PET-OMat-S (machine-learned potential) gives BaAs<sub>2</sub>Te<sub>2</sub>Se<sub>6</sub> (space group P-1, no. 2) a unit cell volume (11 atoms) of 366.3 Å³ and a volume per atom of 33.30 Å³.
DFT (LDA) predicts that Bi<sub>4</sub>NO<sub>4</sub>I (space group C2/m, no. 12) has a unit cell volume (Z = 2) of 365.9 Å³ and a volume per atom of 18.30 Å³.
DFT-PBE gives L12 HfPt3 (space group Pm-3m) a unit cell volume of 65.72 Å³ and a number of formula units Z of 1.
DFT-r2SCAN gives Y<sub>7</sub>Co<sub>6</sub>Al<sub>7</sub> (space group P4/mbm, no. 127) a unit cell volume (Z = 2) of 746.0 Å³.
DFT-r2SCAN gives La3Au4Al7 (space group C2/m) a unit cell volume of 580.2 Å³, a number of atoms in the cell of 28 and a volume per atom of 20.72 Å³.
revTPSS predicts that cubic NaTaO<sub>3</sub> (space group Pm-3m, no. 221) has a unit cell volume of 62.53 Å³ and a number of atoms in the cell of 5.
r2SCAN+U+rVV10 predicts that KIn2TiBr6 (space group P-1) has a unit cell volume (10 atoms) of 332.1 Å³.
DFT-r2SCAN predicts that CaZrTaIr<sub>2</sub> (space group I-4m2, no. 119) has a unit cell volume (Z = 2) of 213.9 Å³.
r2SCAN+rVV10 gives Y<sub>2</sub>Sc<sub>2</sub>Ga<sub>2</sub>O (space group I4/mmm, no. 139) a unit cell volume of 281.4 Å³ and a number of formula units Z of 2.
r2SCAN+rVV10 predicts that alpha-V2O5 (space group Pmmn) has a unit cell volume of 172.5 Å³ and a number of atoms in the cell of 14.
HSE06+D3 predicts that InSiTe<sub>3</sub> (space group P-31m, no. 162) has a unit cell volume (Z = 2) of 314.3 Å³.
HSEsol gives KSb (space group C222<sub>1</sub>, no. 20) a unit cell volume (Z = 8) of 626.6 Å³.
rev-vdW-DF2 gives LaTe3 (space group Cmcm) a unit cell volume of 513.8 Å³ and a number of atoms in the cell of 16.
r2SCAN+D3(BJ) gives TaWZr<sub>2</sub>S<sub>8</sub> (space group P3m1, no. 156) a unit cell volume (Z = 1) of 246.1 Å³.
DFT-r2SCAN predicts that GeSi<sub>4</sub>Se<sub>6</sub> (space group F-43m, no. 216) has a unit cell volume of 1212 Å³, a number of formula units Z of 4 and a volume per atom of 27.54 Å³.
DFT-PBEsol predicts that Hg<sub>4</sub>SeTe<sub>2</sub>S (space group Aem2, no. 39) has a unit cell volume of 983.2 Å³ and a number of formula units Z of 4.
DFT-HSE06 predicts that SrCo<sub>2</sub>Al<sub>9</sub> (space group P6/mmm, no. 191) has a unit cell volume of 206.7 Å³, a number of atoms in the cell of 12 and a volume per atom of 17.23 Å³.
DFT-r2SCAN predicts that Ba<sub>3</sub>SiTe<sub>5</sub> (space group P4/ncc, no. 130) has a unit cell volume of 1366 Å³ and a number of atoms in the cell of 36.
DFT-r2SCAN gives Sc<sub>2</sub>ZrCo<sub>5</sub>B<sub>2</sub> (space group P4/mbm, no. 127) a unit cell volume of 241.8 Å³, a number of formula units Z of 2 and a volume per atom of 12.09 Å³.
DFT-PBE predicts that bcc Fe (space group Im-3m, no. 229) has a unit cell volume (2 atoms) of 22.69 Å³.
r2SCAN+rVV10 gives Cd(OH)Br (space group C2/m) a unit cell volume (Z = 4) of 269.6 Å³.
r2SCAN+rVV10 gives Li<sub>2</sub>VO<sub>2</sub>N (space group Cmc2<sub>1</sub>, no. 36) a unit cell volume of 253.9 Å³, a number of formula units Z of 4 and a volume per atom of 10.58 Å³.
MACE-MPA-0 (machine-learned potential) gives ZrMoN (space group P4/nmm, no. 129) a unit cell volume (Z = 2) of 81.84 Å³.
DFT-r2SCAN predicts that NiSb<sub>2</sub> (space group Pnnm, no. 58) has a unit cell volume (6 atoms) of 126.8 Å³ and a volume per atom of 21.13 Å³.